DFT results

YOBr (P4/nmm) by r²SCAN+D4 -> static relative permittivity 12.5